DFT results

formula; space group; functional; net moment m per formula unit [μ_B]
CrIn2O3; Pm; r2SCAN+U; 0.00